DFT results

ZnMn2O4 (space group I41/amd) / r²SCAN+U / m* of holes parallel to the (001) plane 4.5 m_e / mh* along c 1.1 m_e
KPd2H (space group Fd-3m, no. 227) / optB88-vdW / average volume per atom 17.5 Å³/atom